compound; symmetry; system; functional; remark; result
A15 V₃Sn; -; point defect Mo_V, 1 in 24; PBEsol; -; substitutional energy -0.09 eV
TiSnS₂; P3m1; -; r²SCAN+rVV10; -; computed band gap with SOC 0.00 eV
cubic perovskite RbUO₃; -; -; r²SCAN+U; without LO-TO splitting; top zone-centre optical mode 400 cm^-1
FrHS₂O₆F₂; C2/c; -; r2SCAN; -; ΔEf -1.69 eV/atom
Ta2CoSi2; C2/m; (100) surface, 16.8 Å film; PBEsol; -; E_surf 2.81 J/m^2
Sr₃Se₂Te; P-3m1; -; N12; -; "lowest zone-center optical phonon frequency (negative if imaginary) 71.80 cm^-1; mean electronic dielectric constant ε∞ 5.652; zero-frequency electronic refractive index (directional average) 2.377; optical anisotropy Δn (ne − no) -0.012"
Sr₆(O₂)₇; C2/m; -; r2SCAN; -; "largest local moment 0.55 μ_B; μ_0M_s 0.00 T; ferromagnetic stabilization energy relative to the lowest competing magnetic order -2 meV per magnetic atom"
LaIn; Cmcm; -; r2SCAN; -; "size of the In NMR quadrupolar coupling CQ 139 MHz; highest In NQR frequency 21.9 MHz"
CeV₂F₈; C2/m; -; HSE06; -; "magnitude of the largest V magnetic moment within atomic spheres 1.87 μ_B; magnitude of the largest Ce magnetic moment within atomic spheres 0.94 μ_B"
Bi₄MnS₇; C2/m; -; r2SCAN; -; "convex hull distance ΔE_hull 7 meV per atom; atomisation energy per atom 3.29 eV/atom; D_calc 6.21 g/cc; energy of formation including the spin-orbit interaction -0.428 eV/atom"
Mg₂CdS₃; Fdd2; at 300 K; r2SCAN; -; "phonon thermal conductivity along the a axis 6.0 W/(m·K); κ_lat (b axis) 6.5 W/(m·K); κph ∥ c 7.1 W/(m·K)"
zinc-blende SiGe; F-43m; P on Ge's site next to P on Si's site, an ordered alloy; r2SCAN; "P_Ge–P_Si(+2) can rearrange into a lower defect; P_Ge–P_Si can rearrange into a lower defect"; charge-state transition level (2+/+) referenced to the VBM 0.05 eV